Computed values

| Compound | Space group | Theory | Bader partial charge averaged over Ca sites [e] | Bader partial charge averaged over Rh sites [e] | Bader partial charge averaged over P sites [e] |
|---|---|---|---|---|---|
| CaRh2P2 | P-3m1, trigonal | DFT (r2SCAN) | 1.40 | -0.23 | -0.47 |